monoclinic Ca5Si2N6 (space group C2/m), V_Ca defect, Wyck. 4h, x/a = 0, y/b = 0.24, z/c = 0.5, allowed chemical potentials that minimize the defect's E_f by r2SCAN with HSE06 band edges => defect formation energy E^f for a mid-gap Fermi level 1.55 eV
orthorhombic SnAg2TeSe2 (space group Cmc21), Sn-site vanadium, optimal growth conditions for forming the defect by r2SCAN+rVV10 with HSE06 band edges => defect formation energy E^f for a mid-gap Fermi level 0.73 eV
zinc blende MgSe, V_Mg defect, optimal growth conditions for forming the defect by r2SCAN+rVV10 with HSE06 band edges (remark: further charges may be stable) => defect formation energy E^f for a mid-gap Fermi level 1.81 eV
alpha-Si3N4 (space group P31c), Si-site vanadium, Wyckoff 6c, x = 0.08, y = 0.51, z = 0, in the chemical potential limit that most favors the defect by r2SCAN with HSE06 band edges => defect formation energy E^f for a mid-gap Fermi level 1.76 eV
hexagonal CuLa3GeS7 (space group P63), V_S defect, Wyckoff 6c, x = 0.11, y = 0.59, z = 0.73, in the chemical potential limit that most favors the defect by r2SCAN with HSE06 band edges (remark: further charges may be stable) => defect formation energy E^f for a mid-gap Fermi level 0.88 eV
monoclinic SnCdCu2Se3S (space group Cm), Sb_Sn defect, optimal growth conditions for forming the defect by r2SCAN with HSE06 band edges => defect formation energy E^f for a mid-gap Fermi level 0.62 eV
MgZn2Se3 (space group Cc), Zn on Mg's site, in the growth that favours it most by r2SCAN with HSE06 band edges => defect formation energy E^f for a mid-gap Fermi level -0.03 eV
trigonal In2Sc4O9 (space group P-3c1), O_i defect, optimal growth conditions for forming the defect by r2SCAN with HSE06 band edges => defect formation energy E^f for a mid-gap Fermi level 2.40 eV
rhombohedral Ta4Ag2O11 (space group R-3c), Ta_Ag defect, equilibrated with the crystal's decomposition phases by r2SCAN with HSE06 band edges (remark: further charges may be stable) => defect formation energy E^f for a mid-gap Fermi level 3.64 eV
MgIn2SnAs4 (space group I-42m), Zr on In's site, in the growth that favours it most by r2SCAN+rVV10 with HSE06 band edges => defect formation energy E^f for a mid-gap Fermi level 1.47 eV
ordered In0.5Ga1.5O3 (space group P-1), Dy-for-In substitution, under the most favorable growth conditions for the defect by r2SCAN with HSE06 band edges => defect formation energy E^f for a mid-gap Fermi level 0.85 eV
triclinic UBa2Na2O2S4 (space group P-1), F_O defect, optimal growth conditions for forming the defect by r2SCAN with HSE06 band edges => defect formation energy E^f for a mid-gap Fermi level 0.36 eV
monoclinic Tc3Se4I (space group P21/c), V_I defect, optimal growth conditions for forming the defect by r2SCAN+rVV10 with HSE06 band edges => defect formation energy E^f for a mid-gap Fermi level 1.26 eV
Cd4Te3Se (space group R3m), Cd vacancy, site 3a at 0 0 0.49, in the growth that favours it most by r2SCAN+rVV10 with HSE06 band edges => defect formation energy E^f for a mid-gap Fermi level 1.33 eV
Na2AuSb (space group Cmcm), Na vacancy, in the growth that favours it most by r2SCAN+rVV10 with HSE06 band edges => defect formation energy E^f for a mid-gap Fermi level 0.84 eV
Ge-I, Mg_i defect, optimal growth conditions for forming the defect by r2SCAN with HSE06 band edges (remark: further charges may be stable) => defect formation energy E^f for a mid-gap Fermi level 2.51 eV
orthorhombic GaInZnO4 (space group Cmcm), Mg_Ga defect, optimal growth conditions for forming the defect by r2SCAN with HSE06 band edges (remark: further charges may be stable) => defect formation energy E^f for a mid-gap Fermi level 1.26 eV
monoclinic Zn3MgO4 (space group Cm), Li_Mg defect, optimal growth conditions for forming the defect by r2SCAN with HSE06 band edges (remark: further charges may be stable) => defect formation energy E^f for a mid-gap Fermi level 0.66 eV
Bi2Ti4O11 (space group C2/c), F on O's site, site 8f at 0.18 0.26 0.72, in the growth that favours it most by r2SCAN with HSE06 band edges (remark: further charges may be stable) => defect formation energy E^f for a mid-gap Fermi level -0.45 eV
monoclinic La5O2NS4 (space group C2/m), Pm_La defect, most favourable growth environment for this defect, position 4i, (x, y, z) = (0.08, 0, 0.59) by r2SCAN with HSE06 band edges => defect formation energy E^f for a mid-gap Fermi level 0.00 eV
orthorhombic SnCdCu2Te2S2 (space group Fmm2), V_Cu defect, optimal growth conditions for forming the defect by r2SCAN+rVV10 with HSE06 band edges => defect formation energy E^f for a mid-gap Fermi level 0.20 eV
antimonselite (Sb2Se3), Sb_i defect, optimal growth conditions for forming the defect by r2SCAN+rVV10 with HSE06 band edges => defect formation energy E^f for a mid-gap Fermi level 1.37 eV
monoclinic Al2Ag2TeSe3 (space group C2), Fe_Al defect, optimal growth conditions for forming the defect by r2SCAN+rVV10 with HSE06 band edges => defect formation energy E^f for a mid-gap Fermi level 0.32 eV
AgCdInSe3 (space group Cm), In on Cd's site, in the growth that favours it most by r2SCAN+rVV10 with HSE06 band edges => defect formation energy E^f for a mid-gap Fermi level -0.01 eV